Calculated properties

We ran r²SCAN+rVV10 on bismuth niobate (C2/c, #15) and found that its density ρ is 7.78 g/cm^3 and its E$_{coh}$ per atom is 5.80 eV per atom. In the lab, BiNbO4 (phase not stated) shows a density of 7.297 g/cm³ (from XRD lattice parameters). We ran r²SCAN+U on BaCrF4 (C2/m) and found that its density ρ is 4.18 g/cm^3. When Na$_3$Mg$_2$SbO$_6$ (C2/m, #12) is calculated with r²SCAN, the density ρ is 4.23 g/cm^3, the decomposition energy (negative if stable) is -39 meV atom⁻¹ and the E$_{coh}$ per atom is 4.44 eV per atom. We ran PBEsol on YGaPb (F$\bar{4}$3m, #216) and found that its density ρ is 7.646 g/cm^3, its average nearest-neighbor distance ⟨d$_{NN}$⟩ is 2.955 Å, its lattice parameter a is 6.824 Å and its mean bond length between the Ga site and its 8 nearest neighbours is 2.955 Å. When KNa$_2$TaSe$_4$ (I$\bar{4}$2m, #121) is calculated with r²SCAN, the density ρ is 3.92 g/cm^3 and the E$_{coh}$ per atom is 3.86 eV per atom. When Zr2CO2 (P-3m1) is calculated with r²SCAN+rVV10, the density ρ is 6.30 g/cm^3, the decomposition energy (negative if stable) is 136 meV atom⁻¹ and the E$_{coh}$ per atom is 7.63 eV per atom. We ran r²SCAN on LiZnGe (P$\bar{6}$m2, #187) and found that its density ρ is 5.00 g/cm^3, its decomposition energy (negative if stable) is -9 meV atom⁻¹ and its DOS at the Fermi level is 0.17 per eV per atom. We ran r²SCAN on CdPdF4 (I4/mcm) and found that its density ρ is 6.24 g/cm^3, its decomposition energy (negative if stable) is 25 meV atom⁻¹ and its E$_{coh}$ per atom is 3.38 eV per atom. We ran r²SCAN+rVV10 on CsSnAs (Pnma, #62) and found that its density ρ is 5.05 g/cm^3, its decomposition energy (negative if stable) is -5 meV atom⁻¹ and its E$_{coh}$ per atom is 2.95 eV per atom. When HfNb$_2$Sn (P4$_2$/mmc, #131) is calculated with PBE, the density ρ is 10.12 g/cm^3, the E$_{coh}$ per atom is 6.04 eV per atom and the DOS at the Fermi level is 1.48 per eV per atom. When CeThPoO$_6$ (Imm2, #44) is calculated with PBEsol, the density ρ is 9.17 g/cm^3. We ran r²SCAN+rVV10 on barium hexafluorozirconate (P6$_3$/m, #176) and found that its density ρ is 3.92 g/cm^3, its decomposition energy (negative if stable) is 122 meV atom⁻¹ and its E$_{coh}$ per atom is 5.79 eV per atom. We ran r²SCAN on MgBeO$_2$ (I$\bar{4}$2d, #122) and found that its density ρ is 3.00 g/cm^3, its decomposition energy (negative if stable) is 150 meV atom⁻¹ and its E$_{coh}$ per atom is 5.62 eV per atom. We ran r²SCAN on Sc$_2$FeAl (Fm$\bar{3}$m, #225) and found that its density ρ is 3.86 g/cm^3, its E$_{coh}$ per atom is 4.28 eV per atom and its DOS at the Fermi level is 0.537 per eV per atom. When PrGa (Cmcm) is calculated with r²SCAN, the density ρ is 6.48 g/cm^3, the decomposition energy (negative if stable) is -19 meV atom⁻¹ and the DOS at the Fermi level is 0.81 per eV per atom. When PbI2 (I4/mcm) is calculated with PBE, the density ρ is 6.55 g/cm^3, the decomposition energy (negative if stable) is 183 meV atom⁻¹ and the E$_{coh}$ per atom is 2.35 eV per atom. In the lab, PbI2 (P-3m1) shows a density of 6.2 g/cm³ (300 K) and a cohesive energy of 139.7 kcal/mol. We ran PBE on V3Ir11 (Cmmm) and found that its density ρ is 19.00 g/cm^3, its decomposition energy (negative if stable) is 16 meV atom⁻¹, its E$_{coh}$ per atom is 7.34 eV per atom and its DOS at the Fermi level is 0.59 per eV per atom. We ran r²SCAN on ThUAs$_2$ (P4/mmm, #123) and found that its density ρ is 9.60 g/cm^3, its decomposition energy (negative if stable) is 14 meV atom⁻¹, its E$_{coh}$ per atom is 5.68 eV per atom and its DOS at the Fermi level is 0.58 per eV per atom. We ran r²SCAN on LiSc$_2$Mo$_2$N$_5$ (P6$_3$/mmc, #194) (nonmagnetic calculation) and found that its density ρ is 5.80 g/cm^3, its E$_{coh}$ per atom is 5.76 eV per atom and its DOS at the Fermi level is 0.163 per eV per atom. When ThRu$_2$B$_2$ (Fddd, #70) is calculated with r²SCAN, the density ρ is 10.19 g/cm^3, the E$_{coh}$ per atom is 6.82 eV per atom and the DOS at the Fermi level is 0.28 per eV per atom. We ran rev-vdW-DF2 on potassium hexabromopalladate(IV) (Fm$\bar{3}$m, #225) and found that its density ρ is 4.13 g/cm^3. We ran vdW-DF-cx on palladium disulfide (P$\bar{3}$m1, #164) and found that its density ρ is 5.65 g/cm^3, its decomposition energy (negative if stable) is 35 meV atom⁻¹ and its DOS at the Fermi level is 0.34 per eV per atom. When PdS2 (orthorhombic, Pbca) is measured, the density is 4.71 g/cm³. We ran r²SCAN+rVV10 on PrMgPb$_6$ (Fm$\bar{3}$m, #225) and found that its density ρ is 10.11 g/cm^3 and its DOS at the Fermi level is 0.75 per eV per atom. We ran r²SCAN on MnVO$_4$ (P$\bar{4}$2$_1$m, #113) and found that its density ρ is 4.96 g/cm^3 and its E$_{coh}$ per atom is 5.54 eV per atom.